DFT results

1. non-crystalline La0.49Al0.23Zr0.16Sc0.12O1.58: r2SCAN+rVV10 (remark: a learned potential made the glass; this method failed its lab check; its conductivities tend to be low) kAF (T = 600 K) 0.923 W m-1 K-1
2. non-crystalline Sn0.8Si0.12Zn0.08O1.92: r2SCAN+rVV10 (remark: a learned potential made the glass; this method failed its lab check; its conductivities tend to be low) kAF (T = 100 K) 0.403 W m-1 K-1, kAF (T = 150 K) 0.536 W m-1 K-1, kAF (T = 200 K) 0.629 W m-1 K-1, kAF (T = 250 K) 0.693 W m-1 K-1, kAF (T = 400 K) 0.794 W m-1 K-1, kAF (T = 500 K) 0.825 W m-1 K-1
3. amorphous Pb10Te90 oxide: r2SCAN+rVV10 (remark: a learned potential made the glass; this method failed its lab check; its conductivities tend to be low) kAF (T = 600 K) 0.555 W m-1 K-1
4. non-crystalline silicon zirconium oxynitride (Zr/(Si+Zr) = 0.14, N/(N+O) = 0.56): r2SCAN+rVV10 (remark: a learned potential made the glass; this method failed its lab check; its conductivities tend to be low) kAF (T = 100 K) 0.420 W m-1 K-1, kAF (T = 150 K) 0.635 W m-1 K-1, kAF (T = 200 K) 0.797 W m-1 K-1, kAF (T = 250 K) 0.919 W m-1 K-1, kAF (T = 400 K) 1.14 W m-1 K-1, kAF (T = 500 K) 1.22 W m-1 K-1
5. non-crystalline boron-carbon-hydrogen (78 at.% B, 13 at.% C and 9 at.% H, mass density 2.095 g cm⁻³): r2SCAN+rVV10 (remark: a learned potential made the glass; this method failed its lab check; its conductivities tend to be low) kAF (T = 100 K) 0.406 W m-1 K-1, kAF (T = 150 K) 0.696 W m-1 K-1, kAF (T = 200 K) 0.951 W m-1 K-1, kAF (T = 250 K) 1.16 W m-1 K-1, kAF (T = 400 K) 1.53 W m-1 K-1, kAF (T = 500 K) 1.66 W m-1 K-1
6. non-crystalline Ti0.63La0.37O1.81: r2SCAN+rVV10 (remark: a learned potential made the glass; this method failed its lab check; its conductivities tend to be low) kAF (T = 600 K) 1.00 W m-1 K-1
7. amorphous In94Zn6 oxide: r2SCAN+rVV10 (remark: a learned potential made the glass; this method failed its lab check; its conductivities tend to be low) kAF (T = 100 K) 0.457 W m-1 K-1, kAF (T = 150 K) 0.598 W m-1 K-1, kAF (T = 200 K) 0.695 W m-1 K-1, kAF (T = 250 K) 0.760 W m-1 K-1, kAF (T = 400 K) 0.857 W m-1 K-1, kAF (T = 500 K) 0.885 W m-1 K-1
8. amorphous Sc50Y50 oxide: r2SCAN+rVV10 (remark: a learned potential made the glass; this method failed its lab check; its conductivities tend to be low) kAF (T = 600 K) 1.17 W m-1 K-1
9. amorphous Ta51Te49 oxide: r2SCAN+rVV10 (remark: a learned potential made the glass; this method failed its lab check; its conductivities tend to be low) kAF (T = 600 K) 0.665 W m-1 K-1
10. non-crystalline boron-carbon-nitrogen-hydrogen (40 at.% B, 26 at.% C, 29 at.% N and 5 at.% H, mass density 2.965 g cm⁻³): r2SCAN+rVV10 (remark: a learned potential made the glass; the glass is under strong stress; this method failed its lab check; its conductivities tend to be low) kAF (T = 600 K) 2.96 W m-1 K-1
11. non-crystalline In0.93Si0.07O1.53: r2SCAN+rVV10 (remark: a learned potential made the glass; this method failed its lab check; its conductivities tend to be low) kAF (T = 100 K) 0.426 W m-1 K-1, kAF (T = 150 K) 0.554 W m-1 K-1, kAF (T = 200 K) 0.642 W m-1 K-1, kAF (T = 250 K) 0.702 W m-1 K-1, kAF (T = 400 K) 0.791 W m-1 K-1, kAF (T = 500 K) 0.818 W m-1 K-1
12. amorphous Si94P6 oxide: r2SCAN+rVV10 (remark: a learned potential made the glass; this method failed its lab check; its conductivities tend to be low) kAF (T = 600 K) 1.09 W m-1 K-1
13. non-crystalline Ti0.68Bi0.32O1.84: r2SCAN+rVV10 (remark: a learned potential made the glass; this method failed its lab check; its conductivities tend to be low) kAF (T = 100 K) 0.396 W m-1 K-1, kAF (T = 150 K) 0.578 W m-1 K-1, kAF (T = 200 K) 0.713 W m-1 K-1, kAF (T = 250 K) 0.809 W m-1 K-1, kAF (T = 400 K) 0.965 W m-1 K-1, kAF (T = 500 K) 1.01 W m-1 K-1
14. non-crystalline zirconium lanthanum oxynitride (La/(Zr+La) = 0.4, N/(N+O) = 0.3): r2SCAN+rVV10 (remark: a learned potential made the glass; this method failed its lab check; its conductivities tend to be low) kAF (T = 100 K) 0.414 W m-1 K-1, kAF (T = 150 K) 0.563 W m-1 K-1, kAF (T = 200 K) 0.667 W m-1 K-1, kAF (T = 250 K) 0.738 W m-1 K-1, kAF (T = 400 K) 0.845 W m-1 K-1, kAF (T = 500 K) 0.876 W m-1 K-1
15. non-crystalline Te0.48Ge0.31Se0.21: r2SCAN+rVV10 (remark: a learned potential made the glass; this method failed its lab check; its conductivities tend to be low) kAF (T = 600 K) 0.126 W m-1 K-1